Computed values

We ran ensemble Monte Carlo (on r²SCAN's valleys corrected by HSE06) on MgCdZn2Se4 (space group I-42m) and found that its fall of the electrons' velocity between the field of its maximum and twice that field is 30 %, its maximum drift velocity of electrons is 1.79 10⁷ cm/s, its field at which electrons reach 90% of their maximum velocity is 31 kV/cm, its electron mobility along the field by Monte Carlo is 630 cm²/(V s), its field at the electrons' peak velocity is 40 kV/cm and its mean energy of electrons at 100 kV/cm is 1.088 eV.
When ordered AlAs0.5P0.5 (space group I-42d) is calculated with ensemble Monte Carlo (on r²SCAN's valleys corrected by HSE06), the fall of the electrons' velocity between the field of its maximum and twice that field is 14 %, the maximum drift velocity of electrons is 1.44 10⁷ cm/s, the field at which electrons reach 90% of their maximum velocity is 64 kV/cm, the electron mobility along the field by Monte Carlo is 630 cm²/(V s), the mean energy of electrons at 100 kV/cm is 0.194 eV and the mean velocity of electrons over their first 50 nm at 100 kV/cm is 1.48 10⁷ cm/s.